Calculated properties

Formula & Space group & Method & Result \\
\hline
trigonal NiAgB2Br8 & P-3m1 & DFT (r2SCAN) & volume of the unit cell 319.2 Å³; number of formula units Z 1; volume per atom 26.60 Å³ \\
Mg3InLa2PtLi & Cm & DFT (r2SCAN) & unit cell volume 779.7 Å³; number of formula units Z 4 \\
C4H9NO4S & Pc & HSE06+D3 & unit cell volume 358.1 Å³; number of atoms in the cell 38; volume per atom 9.424 Å³ \\
orthorhombic Ba2SrAl2N4 & Pnn2 & DFT (r2SCAN) & unit cell volume 614.9 Å³; number of formula units Z 4 \\
trigonal Sc4In2O9 & P-3c1 & r²SCANh & unit cell volume (30 atoms) 359.1 Å³ \\
Au4TeSeS6 & P1 & DFT (PBEsol) & cell volume (12 atoms) 273.1 Å³ \\
trigonal Cd3Hg3S2Te4 & P3m1 & DFT (r2SCAN) & unit cell volume 385.3 Å³; number of atoms in the cell 12 \\
tetragonal Ba2TcO4 & I4/mmm & DFT (PBEsol) & unit cell volume 206.6 Å³; number of atoms in the cell 14 \\
monoclinic Ca3Ga4Al2 & C2/m & MS-PBEl & conventional cell volume 411.4 Å³; number of formula units Z 2; volume per atom 22.86 Å³ \\
hexagonal Ti6AlSiC4 & P-6m2 & MACE-MPA-0 (machine-learned potential) & conventional cell volume 148.2 Å³; number of formula units Z 1 \\
orthorhombic W3VCN & Imm2 & hybrid DFT (HSE06) & unit-cell volume 139.0 Å³; number of formula units Z 2 \\
trigonal MgCePd2P2 & P-3m1 & N12 & conventional cell volume 98.60 Å³; number of atoms in the cell 6 \\
monoclinic Ti2Mg & C2/m & DFT (r2SCAN) & cell volume V 112.9 Å³; number of atoms in the cell 6 \\
orthorhombic zinc germanium diphosphide & Pna21 & DFT (r2SCAN) & unit cell volume (16 atoms) 319.0 Å³ \\
β-cristobalite-type GeO2 & I-42d & PBEsol+D3 & cell volume V 180.2 Å³; number of atoms in the cell 12 \\
trigonal Sn2TiS3Se3 & P3m1 & rVV10 & volume of the unit cell 216.2 Å³; number of atoms in the cell 9 \\
cubic ordered Cd0.75Zn0.25S & P-43m & DFT (r2SCAN) & conventional cell volume (8 atoms) 190.3 Å³; volume per atom 23.79 Å³ \\
cubic In4Sb3P & P-43m & PET-OMAD-S (machine-learned potential) & cell volume 256.5 Å³; number of formula units Z 1 \\
double perovskite LiLa2TaO6 & - & DFT (PBE) & unit cell volume (20 atoms) 265.2 Å³ \\
hexagonal Sr3Ta2O3S4 & P63 & DFT (r2SCAN) & volume of the conventional unit cell (24 atoms) 498.5 Å³ \\
monoclinic Sb2Te2Se3 & C2/m & HSE06+D3(BJ) & unit-cell volume 391.8 Å³; number of atoms in the cell 14; volume per atom 27.99 Å³ \\
hexagonal Ta2As & P-62m & DFT (PBEsol) & volume of the conventional unit cell 147.8 Å³; number of atoms in the cell 9 \\
trigonal Cs4Au6S5 & P31m & DFT (PBEsol) & unit-cell volume 483.2 Å³; number of atoms in the cell 15 \\
cubic titanium(IV) oxide & Pn-3m & r²SCAN+rVV10 & volume of the unit cell 74.28 Å³; number of formula units Z 2; volume per atom 12.38 Å³ \\